Computed values

We ran PBEsol on YZnGa₅ (space group P4/mmm, tetragonal) and found that its elastic tensor component C33 is 109.6 GPa, its elastic tensor component C44 is 33.88 GPa, its ν_H is 0.321, its longitudinal sound speed in the polycrystalline material is 4.089 km/s, its v_t (polycrystal) is 2.098 km/s and its θ_D from the mean sound velocity is 264.8 K.

We ran r2SCAN+rVV10 on Ba₂Au₅Bi₃ (space group Ibam, orthorhombic) and found that its ΔH_f is -0.52 eV per atom.

We ran r2SCAN+rVV10 on bismuth selenoiodide (space group Pnma, orthorhombic) and found that its first-neighbor distance r(Bi–Se) is 2.72 Å and its first-neighbor distance r(Bi–I) is 3.23 Å.

We ran r²SCAN on Ti₆PtGa (space group Pm3̄, cubic) and found that its density of states at the Fermi level with spin-orbit coupling is 1.07 per eV per atom.

We ran PET-MAD-S 1.6 (machine-learned potential) on In2AlNSb2 (space group P3m1) and found that its ΔH_f is -0.04 eV per atom.

We ran r²SCAN on CaPd₇Te₂ (space group I4/mmm, tetragonal) and found that its orbital-resolved DOS at E_F for Ca 3d (eV⁻¹ per Ca atom) is 0.16, its orbital-resolved DOS at E_F for Pd 4d (eV⁻¹ per Pd atom) is 0.34, its orbital-resolved DOS at E_F for Te 5s (eV⁻¹ per Te atom) is 0.047 and its orbital-resolved DOS at E_F for Te 5p (eV⁻¹ per Te atom) is 0.65.

When the CrTaF₆(1 1 2) surface (space group I4/mmm, tetragonal) (terminated by half a layer of F over F) is calculated with r²SCAN, the local moment on the chromium atoms nearest the surface is 3.51 Bohr magnetons and the local moment on the tantalum atoms nearest the surface is 0.03 Bohr magnetons.

We ran r2SCAN with spin–orbit coupling on mobile electrons in InAlS₃ (space group Cmc2₁, orthorhombic) and found that its peak thermoelectric power factor per relaxation time at 600 K for a thermopower magnitude of 100 μV/K or more is 16 ×10¹⁰ W/(m K² s).